formula & symmetry & method & remark & result \\
\hline
TiSn3O8 & Pc & r²SCAN & - & magnetic moment 0.00 μB/formula unit \\
Ti2WCo3AlGe2 & Pm & r²SCAN & another spin order may be lower & magnetic moment 1.77 μB/formula unit \\
U2Co2Al & P4/mbm & r²SCAN & - & total spin moment per formula unit 3.08 μB \\
BaPtSi & P213 & PBE & - & magnetic moment 0.00 μB/formula unit \\
manganese telluride & P42/mnm & LDA & not the ground state & total magnetic moment 4.95 μB per formula unit \\
C15 HfCo2 & - & OFR2 & - & magnetic moment per formula unit 1.49 μB \\
Zr2ZnC & P63/mmc & r²SCAN & - & total magnetization per formula unit 0.00 μ_B \\
FeCo & Pm-3m & PBEsol & - & total magnetic moment 4.43 μB per formula unit \\
Y2Rh3Si & R-3m & r²SCAN & - & net moment per formula unit 0.00 μB \\
Dy3Cu6Sn5 & Immm & r2SCAN+rVV10 & 4f moments left out & total spin moment per formula unit 0.00 μB \\
BaY2Au3Ge3 & P3m1 & PBE & - & total magnetic moment 0.00 μB/formula unit \\
LaScTe2 & R-3m & r²SCAN & - & total spin moment per formula unit 0.00 μB \\
Hf4Co2In5 & Pbam & r²SCAN & - & magnetic moment 0.00 μB per formula unit \\
Zr2FeCo2 & Immm & r²SCAN & other calculations of this phase find no net moment & magnetic moment 3.24 μB per formula unit \\
BaMnP2 & Amm2 & r²SCAN & - & total spin moment 0.00 μB per formula unit \\
AgCuCl6 & P-1 & r2SCAN+rVV10 & - & magnetic moment 0.00 μB per formula unit \\